Calculated properties

compound & space group & method & result \\
\hline
hcp Ni & P63/mmc & EAM (force field) & unit cell volume (2 atoms) 21.98 Å³; volume per atom 10.99 Å³ \\
FePt$_5$ & Cmmm & hybrid DFT (HSE06) & unit cell volume (Z = 2) 178.4 Å³; volume per atom 14.87 Å³ \\
Ca2MnSbO6 & P21/c & DFT (PBE) & unit cell volume (20 atoms) 239.0 Å³ \\
Cd4Te3Se & I-42m & r²SCAN+rVV10 & unit cell volume 526.9 Å³; number of formula units Z 2; volume per atom 32.93 Å³ \\
SrMgC2O6 & Pmc21 & DFT (r2SCAN) & unit cell volume (Z = 2) 223.8 Å³ \\
ZrGe3 & I4/mmm & DFT (r2SCAN) & unit cell volume (16 atoms) 310.1 Å³ \\
RbNaH2O2 & Pm & PBE+D3 & unit cell volume 96.30 Å³; number of atoms in the cell 6; volume per atom 16.05 Å³ \\
AuInSTe & Cc & r²SCAN+SOC & unit cell volume 473.0 Å³; number of formula units Z 4; volume per atom 29.56 Å³ \\
CdI2-type SnSe$_2$ & - & BEEF-vdW & unit cell volume 89.16 Å³; number of atoms in the cell 3 \\
LiHg$_2$TlS$_4$ & I$\bar{4}$2m & r²SCANh & unit cell volume (Z = 2) 395.3 Å³ \\
Al$_8$Te$_4$Se$_3$S & P3m1 & PET-MAD-S 1.6+D3(BJ) (machine-learned potential) & unit cell volume (16 atoms) 439.9 Å³ \\
Cu$_2$BeSiTe$_4$ & I$\bar{4}$2m & r²SCAN+rVV10 & unit cell volume 396.3 Å³; number of atoms in the cell 16 \\
TlSe-type TlInS$_2$ & - & r²SCAN+rVV10 & unit cell volume 404.6 Å³; number of formula units Z 4 \\
Ba$_3$TiSn$_2$O$_9$ & P$\bar{3}$m1 & PET-MAD-S 1.6 (machine-learned potential) & unit cell volume (Z = 1) 204.8 Å³ \\
LiBeP & P4/nmm & DFT (r2SCAN) & unit cell volume 78.12 Å³; number of atoms in the cell 6; volume per atom 13.02 Å³ \\
W$_3$Al$_4$Ge$_2$ & C2 & DFT (r2SCAN) & unit cell volume 269.8 Å³; number of formula units Z 2; volume per atom 14.99 Å³ \\
InGaO$_3$ & R3c & DFT (PBEsol) & unit cell volume (hexagonal axes) 331.9 Å³; number of formula units Z 6; volume per atom 11.06 Å³ \\
WAl$_2$ & Cmmm & DFT (r2SCAN) & unit cell volume (Z = 4) 180.1 Å³ \\
GaVS$_2$Se$_2$ & P2/m & PBE+D3(BJ) & unit cell volume 115.2 Å³; number of formula units Z 1; volume per atom 19.20 Å³ \\
Y2Si4CN6 & P21/c & DFT (r2SCAN) & unit cell volume 606.8 Å³; number of atoms in the cell 52 \\
Nb4Fe7Ge6 & Im-3m & DFT (PBEsol) & unit cell volume 446.1 Å³; number of formula units Z 2; volume per atom 13.12 Å³ \\
K4Cl3F & Pm-3m & DFT-LDA & unit cell volume (8 atoms) 210.5 Å³ \\
SrTi2SnO6 & P4/mmm & DFT (PBEsol) & unit cell volume 118.3 Å³; number of atoms in the cell 10 \\
HfFeIrSn & F-43m & DFT (r2SCAN) & unit cell volume (Z = 4) 262.2 Å³ \\
Ca$_2$HgF$_6$ & Immm & r²SCAN+D3(BJ)-ATM & unit cell volume 245.1 Å³; number of formula units Z 2 \\
SrGaSiH & P3m1 & DFT (r2SCAN) & unit cell volume (Z = 1) 74.90 Å³ \\
C24H16Cl4Hg2N6 & P-1 & r²SCAN+rVV10 & unit cell volume 601.6 Å³; number of atoms in the cell 52; volume per atom 11.57 Å³ \\
MgNb$_2$Ni$_3$Sn$_3$ & I$\bar{4}$m2 & DFT (r2SCAN) & unit cell volume (18 atoms) 323.8 Å³ \\
Cs$_3$PO$_2$S$_2$ & Imm2 & DFT (r2SCAN) & unit cell volume 486.8 Å³; number of formula units Z 2 \\
TlTiV2F10 & Fdd2 & PBE+U & unit cell volume (112 atoms) 1743 Å³; volume per atom 15.56 Å³ \\
PtSnS$_4$ & C2/m & PET-OMAD-S+D3(BJ) (machine-learned potential) & unit cell volume 228.8 Å³; number of atoms in the cell 12; volume per atom 19.07 Å³ \\
AgCuIn$_2$Se$_2$S$_2$ & P$\bar{4}$ & PET-MAD-S 1.6 (machine-learned potential) & unit cell volume 391.3 Å³; number of atoms in the cell 16 \\